First-principles data

Within r²SCAN, orthorhombic V₂TiB₂C [Pmmn] is found to have a crystallographic density Dx of 5.37 g cm⁻³, a signed distance to the hull of all other phases (positive above) of 30 meV atom⁻¹, an energy of cohesion of 6.58 eV atom⁻¹ and an electronic density of states at the Fermi level N(EF) of 0.30 per eV per atom.
triclinic Tc₃CrYSr₃O₁₂ [P1] was studied in r²SCAN+U, where its crystallographic density Dx equals 6.14 g cm⁻³ and its signed distance to the hull of all other phases (positive above) equals 36 meV atom⁻¹.
Within r²SCAN+rVV10, hexagonal Zr₂InScS₆ [P6₃/mcm] is found to have a crystallographic density Dx of 3.36 g cm⁻³ and an energy of cohesion of 5.39 eV atom⁻¹.
tetragonal Ba₂SeCl₂ [I4/mmm] was studied in r²SCAN+rVV10, where its crystallographic density Dx equals 4.92 g cm⁻³, its signed distance to the hull of all other phases (positive above) equals 159 meV atom⁻¹ and its energy of cohesion equals 4.57 eV atom⁻¹.
Within r²SCAN, YMgZn [P-62m] is found to have a crystallographic density Dx of 4.37 g cm⁻³, an energy of cohesion of 2.75 eV atom⁻¹ and an electronic density of states at the Fermi level N(EF) of 0.71 per eV per atom.
Within r²SCAN+U, trigonal Mg₅Ni₄O₉H₃F₃ [P3m1] is found to have a crystallographic density Dx of 4.05 g cm⁻³.
triclinic Mg₂TlBr₆ [P-1] was studied in r²SCAN+rVV10, where its crystallographic density Dx equals 4.62 g cm⁻³, its signed distance to the hull of all other phases (positive above) equals 95 meV atom⁻¹ and its energy of cohesion equals 2.94 eV atom⁻¹.
Within r²SCAN+rVV10, tetragonal Sn₂OS [P4/nmm] is found to have a crystallographic density Dx of 5.42 g cm⁻³, a signed distance to the hull of all other phases (positive above) of 86 meV atom⁻¹ and an energy of cohesion of 4.12 eV atom⁻¹.
Within GGA-PBE, orthorhombic HgCs₂Te₂ [Pbam] is found to have a crystallographic density Dx of 4.65 g cm⁻³, a signed distance to the hull of all other phases (positive above) of -66 meV atom⁻¹ and an energy of cohesion of 2.09 eV atom⁻¹.
monoclinic Cd₂SbP₂I [C2/c] was studied in r²SCAN+rVV10, where its crystallographic density Dx equals 5.48 g cm⁻³, its signed distance to the hull of all other phases (positive above) equals 14 meV atom⁻¹ and its energy of cohesion equals 2.61 eV atom⁻¹.
Within GGA-PBEsol, rhombohedral MgSiS₃ [R-3] is found to have a crystallographic density Dx of 2.804 g cm⁻³, an average nearest-neighbor distance of 2.338 Å, a lattice parameter a of 5.994 Å, a c of 16.96 Å and a ⟨dNN⟩ (S site, 3-fold coordination) of 2.366 Å.
Within vdW-DF3-opt2, SrI2 [P21/c] is found to have a crystallographic density Dx of 4.65 g cm⁻³ and a signed distance to the hull of all other phases (positive above) of -616 meV atom⁻¹. When SrI2 (Pbca) is measured, the density is 4549 kg/m³, or 4.549 g/cm³ (298 K).
Within r²SCAN, monoclinic ordered LiGe₀.₅Si₀.₅O₂ [Cm] is found to have a crystallographic density Dx of 2.49 g cm⁻³, a signed distance to the hull of all other phases (positive above) of 132 meV atom⁻¹ and an energy of cohesion of 5.15 eV atom⁻¹.
Within r²SCAN+rVV10, monoclinic SnThCl₈ [C2] is found to have a crystallographic density Dx of 4.01 g cm⁻³ and an energy of cohesion of 3.85 eV atom⁻¹.
cubic VFeCs₂F₆ [Fm-3m] was studied in r²SCAN+U, where its crystallographic density Dx equals 5.16 g cm⁻³ and its signed distance to the hull of all other phases (positive above) equals 59 meV atom⁻¹.
Within r²SCAN+rVV10, monoclinic ThCs₄O₄ [C2/m] is found to have a crystallographic density Dx of 6.12 g cm⁻³, a signed distance to the hull of all other phases (positive above) of -20 meV atom⁻¹ and an energy of cohesion of 4.56 eV atom⁻¹.